Simulation summary

With r2SCAN + spin-orbit coupling, we obtain for Cr3 In1 Te3 [No. 176] a Te orbital magnetic moment (spin quantization axis along a) of -0.001 Bohr magnetons.